{"compound": "C10S4Cl4", "space_group": "P-1", "method": "r²SCAN+D4", "volume of the unit cell [Å³]": 314.1, "number of atoms in the cell": 18, "volume per atom [Å³]": 17.45}
{"compound": "tetragonal LaFe2Ge2", "space_group": "I4/mmm", "method": "DFT-r2SCAN", "volume of the unit cell [Å³]": 183.2, "number of atoms in the cell": 10}
{"compound": "cubic CaMgSi", "space_group": "F-43m", "method": "PBEsol+D3", "volume of the unit cell [Å³]": 292.2, "number of atoms in the cell": 12}
{"compound": "Ga2Sn2S5", "space_group": "Pna21", "method": "HSE06+D3", "volume of the unit cell [Å³]": 806.4, "number of formula units Z": 4}
{"compound": "Au5Sn6", "space_group": "C2/m", "method": "DFT-r2SCAN", "volume of the unit cell [Å³]": 550.9, "number of atoms in the cell": 22}
{"compound": "cubic TiCu5", "space_group": "F-43m", "method": "DFT-r2SCAN", "volume of the unit cell [Å³]": 299.8, "number of formula units Z": 4}
{"compound": "Li11Ga4C24", "space_group": "P-3m1", "method": "r²SCAN+rVV10", "volume of the unit cell [Å³]": 407.2, "number of atoms in the cell": 39}
{"compound": "WNi7", "space_group": "P-6m2", "method": "DFT-HSE06", "volume of the unit cell [Å³]": 88.01, "number of atoms in the cell": 8, "volume per atom [Å³]": 11.00}
{"compound": "orthorhombic Cs2MgZnAg2Se4", "space_group": "C222", "method": "DFT-PBEsol", "volume of the unit cell [Å³]": 569.8, "number of formula units Z": 2, "volume per atom [Å³]": 28.49}
{"compound": "tetragonal U2PN2", "space_group": "I4/mmm", "method": "DFT-r2SCAN", "volume of the unit cell [Å³]": 166.1, "number of formula units Z": 2}
{"compound": "hexagonal Zr3O", "space_group": "P6322", "method": "DFT-PBEsol", "volume of the unit cell (8 atoms) [Å³]": 139.4}
{"compound": "TiW", "space_group": "Cmmm", "method": "MACE-MPA-0 (machine-learned potential)", "volume of the unit cell (4 atoms) [Å³]": 64.29, "volume per atom [Å³]": 16.07}
{"compound": "tetragonal Na3AsS4", "space_group": "P-421c", "method": "SevenNet-l3i5 (machine-learned potential)", "volume of the unit cell [Å³]": 369.7, "number of atoms in the cell": 16}
{"compound": "monoclinic TiTa2O7", "space_group": "P21/c", "method": "r²SCAN+rVV10", "volume of the unit cell (80 atoms) [Å³]": 907.2}
{"compound": "monoclinic Ta3Ge2Si4", "space_group": "C2", "method": "DFT-PBE", "volume of the unit cell (Z = 2) [Å³]": 274.2}
{"compound": "rutile-type SiO2", "method": "RPBE+D3", "volume of the unit cell (Z = 2) [Å³]": 48.01, "volume per atom [Å³]": 8.002}
{"compound": "monoclinic YTl2BiSeS3", "space_group": "Pm", "method": "DFT-PBEsol", "volume of the unit cell [Å³]": 210.9, "number of formula units Z": 1}
{"compound": "Ag3Bi2SbTe6", "space_group": "P-3m1", "method": "DFT-r2SCAN", "volume of the unit cell [Å³]": 349.9, "number of atoms in the cell": 12}
{"compound": "rhombohedral BeCd3S2Se2", "space_group": "R3m", "method": "DFT-PBEsol", "volume of the unit cell (hexagonal axes) [Å³]": 455.6, "number of formula units Z": 3, "volume per atom [Å³]": 18.98}
{"compound": "monoclinic Fe2SeS3", "space_group": "Pm", "method": "DFT-PBEsol", "volume of the unit cell [Å³]": 82.52, "number of atoms in the cell": 6}
{"compound": "Cd2ZnSeTe2", "space_group": "Cmc21", "method": "DFT-HSE06", "volume of the unit cell [Å³]": 740.0, "number of formula units Z": 4, "volume per atom [Å³]": 30.83}
{"compound": "tetragonal Cu3NbO4", "space_group": "I-42m", "method": "DFT-r2SCAN", "volume of the unit cell [Å³]": 197.6, "number of formula units Z": 2}
{"compound": "monoclinic HfSnPtTe6", "space_group": "Cm", "method": "MACE-MPA-0 (machine-learned potential)", "volume of the unit cell (Z = 2) [Å³]": 561.5}
{"compound": "rhombohedral CsZr4N5", "space_group": "R-3m", "method": "DFT-r2SCAN", "volume of the unit cell (hexagonal axes, 30 atoms) [Å³]": 425.4}
{"compound": "Dion–Jacobson RbCa2Nb3O10", "method": "DFT-PBE", "volume of the unit cell [Å³]": 236.1, "number of formula units Z": 1, "volume per atom [Å³]": 14.76}
{"compound": "HfAu2", "space_group": "I4/mmm", "method": "DFT-PBEsol", "volume of the unit cell [Å³]": 107.6, "number of atoms in the cell": 6}
{"compound": "InGaSe2", "space_group": "P-3m1", "method": "DFT (LDA)", "volume of the unit cell (8 atoms) [Å³]": 204.6, "volume per atom [Å³]": 25.58}
{"compound": "hexagonal MoC", "space_group": "P63/mmc", "method": "PET-OMat-S (machine-learned potential)", "volume of the unit cell [Å³]": 41.98, "number of atoms in the cell": 4}
{"compound": "tetragonal NaAgCl2", "space_group": "P4/mmm", "method": "PET-OMAD-S (machine-learned potential)", "volume of the unit cell (Z = 1) [Å³]": 83.35, "volume per atom [Å³]": 20.84}
{"compound": "zircon LuVO4", "method": "DFT-PBEsol", "volume of the unit cell [Å³]": 304.3, "number of formula units Z": 4}
{"compound": "ScV2Ge", "space_group": "Cmcm", "method": "DFT-r2SCAN", "volume of the unit cell (Z = 4) [Å³]": 263.7}
{"compound": "orthorhombic Ag3Bi", "space_group": "Pmmn", "method": "DFT-PBEsol", "volume of the unit cell (Z = 2) [Å³]": 158.4, "volume per atom [Å³]": 19.81}